Calculations on Sn5Si3 (Amm2, #38) with PBEsol yield a unit cell volume of 459.2 Å³ and a number of formula units Z of 2.
Calculations on Ba3Sr4Ge13 (P2_1/m, #11) with r²SCAN yield a unit cell volume (Z = 2) of 1080 Å³ and a volume per atom of 27.01 Å³.
With MACE-MPA-0 (machine-learned potential), we obtain for In2GaFeTe6 (P-6m2) a unit cell volume of 312.5 Å³, a number of formula units Z of 1 and a volume per atom of 31.25 Å³.
Calculations on Zr4SnC3 (P6_3/mmc, #194) with r²SCAN yield a unit cell volume of 249.4 Å³ and a number of formula units Z of 2.
With MACE-MPA-0 (machine-learned potential), we obtain for LaAl6 (P4/nbm) a unit cell volume (14 atoms) of 285.9 Å³.
Calculations on Ta6O (P-1, #2) with r²SCAN yield a unit cell volume (Z = 1) of 114.2 Å³ and a volume per atom of 16.31 Å³.
Calculations on LiBF3(BF4) (P3, #143) with r²SCAN yield a unit cell volume of 129.7 Å³ and a number of formula units Z of 1.
With MACE-MPA-0 (machine-learned potential), we obtain for KScO2 (P6_3/mmc, #194) a unit cell volume of 113.2 Å³ and a number of atoms in the cell of 8.